{"formula": "MgTi4N5", "sg": "No. 71", "case": "element: N", "xc": "r2SCAN, harmonic, at constant volume", "r²SCAN-calculated harmonic lattice heat capacity Cv at 298 K [J/(mol K)]": 181}